At the r²SCAN level, orthorhombic CaZrO3 shows a specific heat c at T = 300 K of 0.567 J/(g K). At the r²SCAN level, alumotantite (AlTaO4) shows a specific heat c at T = 300 K of 0.388 J/(g K). At the r²SCAN+rVV10 level, ordered In0.25Ga0.75Sb (No. 215) shows a specific heat c at T = 300 K of 0.237 J/(g K).